Computed values

formula & space group & functional & small-sphere absorption in water over the 400–700 nm range [μm²/μm³] & small-sphere absorption in water over the 700–1350 nm range [μm²/μm³] \\
\hline
YGaSn₂ & P4/mmm, no. 123 & DFT-r2SCAN & 10 & 2.5 \\
Y2NiPtAl4 & Amm2 & DFT-r2SCAN & 17 & 5.0 \\
Ag₂AuZn₄ & Cmmm, no. 65 & DFT-r2SCAN & 19 & 2.5 \\
Sc₂IrGa₃ & P6₃/mmc, no. 194 & DFT-r2SCAN & 12 & 3.7 \\
Ca2YGa6 & P6/mmm & DFT-r2SCAN & 15 & 7.4 \\
BaSr2CaIn4 & R-3m & DFT-r2SCAN & 28 & 6.3 \\
Y₅MgAg₆ & Immm, no. 71 & DFT-r2SCAN & 33 & 6.3 \\
La₂RhPd₃Sn₂ & P3m1, no. 156 & DFT-r2SCAN & 22 & 9.1 \\
Nb5CuSn3 & P63/mcm & DFT-r2SCAN & 14 & 5.0 \\
Mo3B2 & Immm & DFT-r2SCAN & 11 & 4.0 \\
PtAgZn6 & P-6m2 & DFT-r2SCAN & 19 & 1.6 \\
FeAgZn4 & P4/mmm & DFT-r2SCAN & 12 & 4.4 \\
RuIrGa₂ & Fm-3m, no. 225 & DFT-r2SCAN & 14 & 12 \\
La₃AuIn₃Ge₂ & P-62m, no. 189 & DFT-r2SCAN & 13 & 4.1 \\
Ba₂Pt₃InSn₄ & P-4m2, no. 115 & DFT-r2SCAN & 23 & 6.6 \\
TiRhPt & P6₃/mmc, no. 194 & DFT-r2SCAN & 7.7 & 3.4 \\